Compound  Symmetry  Method  Result
AlGaAs2O8  P-31m, trigonal  r2SCAN+rVV10  total magnetic moment 0.00 μB per formula unit
Pb4InLaNaK  P4/mmm, tetragonal  r2SCAN  total magnetic moment per formula unit 0.00 μB
L10 NiCo  -  LDA  net magnetic moment 2.23 μB per formula unit
Co2GdGe2  I4/mmm, tetragonal  PBEsol  total spin moment 0.00 μB/formula unit